Computed values

Task: estimate the r2SCAN+rVV10 result for C9H12ClN3O3Zn (P-1, #2).
Answer: volume 9.9 Å³/atom

Q: What does r2SCAN+rVV10 with HSE06 band edges give for Se on I's site in HfI4 (C2/c) (site 8f at 0.06 0.12 0.62)?
A: The unpaired electrons (charge +1) is 0.00, the unpaired electrons (charge 0) is 1 and the unpaired electrons (charge -1) is 0.00.

Task: estimate the r2SCAN result for Y11In6Ge4 (I4/mmm).
Answer: calculated band gap 0.00 eV

Q: What does r2SCAN+rVV10 give for CuPd(110) on Sc2O3(110) (bixbyite structure) (remark: this method failed a lab check: a work of adhesion's change between two substrates)?
A: The work of separation is 1.24 J/m², the work of adhesion (at most twice the metal's surface energy) is 1.24 J/m² and the contact angle is 111 degrees.